With DFT-LDA, we obtain for a sheet of SnO (space group Pmn21) (2 layers) a cleavage energy of 0.3 J/m².
With rev-vdW-DF2, we obtain for a 2D slab of α-GeSe (4L) (remark: doubtful) a cleavage energy of 0.4 J/m².
Calculations on a 2D slab of ordered Hf₀.₅Ti₀.₅S₂ (space group C2/c, monoclinic) (2L) with r2SCAN+D3(BJ) yield a cleavage energy of 0.4 J/m².
Calculations on a 2D slab of tetragonal AgI (1L nanosheet) with MACE-MPA-0+D3(BJ) (machine-learned potential) yield a cleavage energy of 0.3 J/m².
Calculations on a 2D slab of Sb2 Se2 Te1 (space group R3m, rhombohedral) (2L) with PBE+D3(BJ) yield a cleavage energy of 0.5 J/m².
With rev-vdW-DF2, we obtain for a 2D slab of rhombohedral WS₂ (3L) a cleavage energy of 0.4 J/m².
With MACE-MPA-0+D3(BJ) (machine-learned potential), we obtain for a 2D slab of Bi2 In1 Sb1 Te6 (space group Pm, monoclinic) (2L) a cleavage energy of 0.5 J/m².
With PBE+D3(BJ), we obtain for a 2D slab of Nb1 S2 (space group P6₃mc, hexagonal) (3L) a cleavage energy of 0.6 J/m².
With DFT-LDA, we obtain for a sheet of MgAu2SiS4 (space group Pmn21) (2 layers) (remark: doubtful: it includes the strain energy of another functional's geometry) a cleavage energy of 0.4 J/m².
Calculations on a 2D slab of Se1 Te1 W1 (space group P-3m1, trigonal) (2L) with PET-MAD-S 1.6+D3(BJ) (machine-learned potential) yield a cleavage energy of 0.4 J/m².
Calculations on a 2D slab of Pt1 S8 Sn1 Zr2 (space group C2/m, monoclinic) (1L nanosheet) with optB88-vdW yield a cleavage energy of 0.4 J/m².
Calculations on a sheet of Bi3SbSeTe5 (space group Cm) (1 layer) with PBE+D3(BJ) yield a cleavage energy of 0.4 J/m².
Calculations on a sheet of AlSe (space group C2/m) (1 layer) with SevenNet-l3i5+D3(BJ) (machine-learned potential) yield a cleavage energy of 0.3 J/m².
With PBE+D3(BJ), we obtain for a sheet of VHfS4 (space group P2/m) (1 layer) a cleavage energy of 0.5 J/m².
With PBE+D3(BJ), we obtain for a 2D slab of Co2 Mn1 O6 (space group C2/m, monoclinic) (1L nanosheet) a cleavage energy of 0.3 J/m².
Calculations on a 2D slab of Sb2 Se2 Sn1 Te2 (space group R3m, rhombohedral) (2L) with DFT-LDA yield a cleavage energy of 0.4 J/m².